DFT results

r²SCAN+U gives FeInO3 [R3m] a magnetic moment per atom of 0.0 μ_B/atom. SevenNet-0 (machine-learned potential) predicts that Heusler TiCo2Al (+3.6% biaxial strain in the (001) plane, other dimensions held) has a strain energy of 31.48 meV per atom and a mean in-plane normal stress in the tension-positive convention of 10.46 GPa.